Calculated properties

[PET-OMAD-S (machine-learned potential)] BeAlNi2 (space group Fm-3m, #225): average linear CTE at 300 K = 11.55 ppm/°C, Grüneisen parameter at 300 K = 1.709, constant-pressure heat capacity (Cp) at 300 K = 86.56 J/(mol K), absolute entropy at 298.15 K = 90.48 J/(mol K)
[PET-OMAD-S (machine-learned potential)] MgZnTe2 (space group R3m, #160): minimum optical phonon frequency ω_min at the Γ point (imaginary modes negative) = 37.84 cm-1, average linear CTE at 300 K = 6.886 ppm/°C, Grüneisen parameter at 300 K = 0.650, constant-pressure heat capacity (Cp) at 300 K = 95.36 J/(mol K), absolute entropy at 298.15 K = 160.04 J/(mol K)
[PBEsol, harmonic] Ca2BN2Cl (space group R-3m, #166): ratio of upper to lower edge frequency of the lowest phonon band gap (PBEsol, 1 if no gap) = 1.37, ZPE (PBEsol) = 72.8 meV per atom, harmonic lattice entropy at 298 K from PBEsol phonons = 133.8 J/(mol K)
[PBEsol, harmonic] LiPd2Al (space group I4/mmm, #139): ratio of upper to lower edge frequency of the lowest phonon band gap (PBEsol, 1 if no gap) = 1.52, ZPE (PBEsol) = 44.8 meV per atom, harmonic lattice entropy at 298 K from PBEsol phonons = 107.2 J/(mol K), vibrational heat capacity at 298 K from PBEsol harmonic phonon calculations = 87.2 J/(mol K)
[PBEsol+DMFT at 600 K] V6O13 (space group Fmmm, #69): proportion of states on the magnetic ions at the poorer edge of the DMFT band gap, defined as 0 if the gap is absent or set by a broad band = 0.0 %, electronic heat capacity coefficient by DMFT = 63 mJ/(mol K²)
[PBEsol] Cd2TeS (space group P-4m2): average linear CTE at 300 K = 4.926 ppm/°C, Grüneisen parameter at 300 K = 0.546, constant-pressure heat capacity (Cp) at 300 K = 95.60 J/(mol K), absolute entropy at 298.15 K = 168.92 J/(mol K)
[PBEsol] TiZr2N3 (space group I4/mmm): minimum optical phonon frequency ω_min at the Γ point (imaginary modes negative) = 171.7 cm-1, average linear CTE at 300 K = 6.574 ppm/°C, Grüneisen parameter at 300 K = 1.792, constant-pressure heat capacity (Cp) at 300 K = 119.16 J/(mol K), absolute entropy at 298.15 K = 112.20 J/(mol K)
[a learned potential, harmonic, at constant volume, on a structure that the potential relaxed and DFT didn't] CaLaPdH5 (space group I4mm, #107), element: H: harmonic heat capacity at 298 K by a learned potential = 109.6 J/(mol K)